Computed values

1. tetragonal Y2InAl2 [P4/mbm]: DFT (r2SCAN) EFG Vzz (Y) -6.90 ×10²¹ V/m², yttrium electric field gradient (EFG) asymmetry parameter 0.42, EFG Vzz (In) -2.07 ×10²¹ V/m², indium electric field gradient (EFG) asymmetry parameter 0.00, absolute value of eQV_zz/h at the indium nucleus 38.6 MHz, max. NQR freq. (In) 6.44 MHz
2. F-43m NbRuSb(110) on Cc Cu2SiSe3(010): r2SCAN+rVV10 work of separation 1.81 J m-2, shortest film–substrate distance 2.32 Å, interface dipole Δ -0.805 eV
3. monoclinic Ba2Si3O8 [P2_1/c]: DFT (r2SCAN) mean net atomic charge of Ba from Bader analysis 1.67 e, mean net atomic charge of Si from Bader analysis 3.32 e, mean net atomic charge of O from Bader analysis -1.66 e
4. monoclinic Mg3GaN3 [C2/m], (100) surface plane: DFT (r2SCAN) E_surf 0.9 J m-2
5. orthorhombic Ca3VN3 [Cmcm]: r2SCAN with spin–orbit coupling (remark: The undoped crystal's own electrons and holes change the coefficient by 10 μV/K or more up to 10¹⁹ per cm³ at 900 K, and the second set's often at heavier doping and lower temperature too. Those values hang on the gap, and on giving electrons and holes the same relaxation time. r2SCAN usually makes a gap too narrow. HSE06 gives these bands a gap of 1.89 eV) intrinsic Seebeck coefficient at 600 K -23 μV/K, intrinsic Seebeck coefficient at 900 K 19 μV/K
6. orthorhombic SrMnIrAs2 [F222]: DFT (r2SCAN) mean atomic volume 20 Å³ per atom
7. orthorhombic Te6O11Cl2 [Cmcm]: hybrid DFT (HSE06) theoretical band-gap energy 4.1 eV
8. monoclinic BaSn2O2(OH)2 [P2_1/m], (10-1) surface plane, top layer H (out of OH), then O (out of OH) and H, from the bulk band edges: hybrid DFT (HSE06) surface electron affinity χ 1.8 eV
9. L10 FeNi [P4/mmm]: DFT (r2SCAN) CIE 1976 lightness 84, redness (a*) -2, CIELAB b* (+ yellow, − blue) 5, chroma in the CIE L*a*b* colour space 6
10. triclinic V4(P4O13)(PO4)(P2O7) [P-1]: r2SCAN+U slope of Eg versus pressure -30.9 meV/GPa, theoretical band gap volume deformation potential 2.94 eV, theoretical slope of the minimum direct gap vs. ln(V/V0) 2.97 eV, slope of ln(magnetic moment) vs. ln(volume) 0.09, modulus of hydrostatic compression 95.3 GPa
11. tetragonal LaNd3Ag4Cl16 [P-4], (001) surface plane: r2SCAN+rVV10 E_surf 0.4 J m-2
12. tetragonal Ti2Pd2AlSb [I-42d], point defect N_{Sb}: DD-RSH-CAM (0/−) level relative to the valence band maximum 0.38 eV
13. monoclinic Cu2Ga2Te3Se [C2]: r2SCAN with spin–orbit coupling (remark: The undoped crystal's own electrons and holes change the coefficient by 10 μV/K or more up to 10¹⁹ per cm³ at 900 K, and the second set's often at heavier doping and lower temperature too. Those values hang on the gap, and on giving electrons and holes the same relaxation time. r2SCAN usually makes a gap too narrow. HSE06 gives these bands a gap of 1.19 eV) intrinsic Seebeck coefficient at 300 K -680 μV/K, intrinsic Seebeck coefficient at 600 K -331 μV/K, intrinsic Seebeck coefficient at 900 K -213 μV/K
14. tetragonal Cs2SiCl5F [I4mm]: hybrid DFT (HSE06) theoretical minimum direct band gap 5.07 eV, bandgap calculated with spin–orbit coupling (SOC) 5.07 eV
15. monoclinic Ca5Pt2 [C2/c]: DFT (r2SCAN) rms displacement of Ca along the a axis at 298 K 0.121 Å, √⟨u_b²⟩ of Ca at 298 K 0.124 Å, u_rms of Ca along c at 298 K 0.119 Å, rms displacement of Pt along the a axis at 298 K 0.127 Å, √⟨u_b²⟩ of Pt at 298 K 0.121 Å, u_rms of Pt along c at 298 K 0.101 Å
16. orthorhombic Y12Co5Bi [Immm]: r2SCAN+DMFT at 600 K with a fixed double counting, paramagnetic band gap of the paramagnetic state from DMFT 0.0 eV, DMFT mass renormalization 1.14, γ per formula unit (DMFT) 44.0 mJ/(mol K²), largest equal-time local moment along one axis in DMFT 1.46 μ_B, long-time local moment from DMFT 0.27 μ_B
17. monoclinic TiVC [Cm]: DFT (PBEsol) ρ(300 K) 118 uOhm cm
18. P-3m1 CaCd2P2(0001) on I-42d AgGaTe2(110): r2SCAN+rVV10 work of separation 0.44 J m-2, shortest film–substrate distance 2.39 Å, interface dipole Δ -1.08 eV
19. rhombohedral CaAg2Au4Al [R-3m]: DFT (r2SCAN) unscreened plasma energy of the conduction electrons 6.00 eV, lowest unscreened intraband plasma energy over electric-field directions 4.72 eV, first (lowest) plasmon energy 11.29 eV, −ε′/ε″ (633 nm) 1.1, solar absorptivity of the opaque material 24 %, fraction of daylight transmitted by a 10-nm-thick film 27 %
20. rhombohedral Y4Pd2Ag [R-3m]: DFT (r2SCAN) width of the hyperbolic frequency range 0.00 eV, average interband ε₂ between 800 and 2500 nm 37
21. CuIr3 [Cmmm], +1.2% uniaxial strain along [100]: hybrid DFT (HSE06) mean atomic volume 14 Å³ per atom
22. rhombohedral Sr2AgO2Br [R-3m]: GW (G₀W₀@r2SCAN) theoretical smallest valence-to-conduction band gap at the same k-point 4.529 eV
23. P21/c Ag2SiS3(10-1) on P-3m1 HfSe2(0001): r2SCAN+rVV10 work of separation 0.23 J m-2, shortest film–substrate distance 2.74 Å, interface dipole Δ 0.34 eV
24. tetragonal PdCu6Au [P4/mmm]: DFT (r2SCAN) formation energy per atom -0.1 eV atom⁻¹